Sr2Ca2Mg (I4/mmm) by r2SCAN+rVV10 => cell volume 428.6 Å³, number of atoms in the cell 10